First-principles data

Q: What does r²SCAN+rVV10 shifted to the HSE06 gap give for Sr₂SnO₈H₈ (P2₁/c)?
A: The threshold energy for direct absorption of 1 per micrometer is 6.06 eV, the calculated onset–gap separation (E_onset − E_gap) is 0.31 eV, the threshold energy for direct absorption of 10 per micrometer is 6.85 eV, the 589 nm absorption coefficient due to k-conserving transitions is 0.00 per μm and the ideal solar cell efficiency η (thickness L = 0.5 μm, direct absorption) is 0.0 %.